{"formula": "rutile MnF2", "sg": "P42/mnm, no. 136", "xc": "HSE06", "remark": "the highest polar mode's", "TO(Γ) frequency [cm⁻¹]": 343}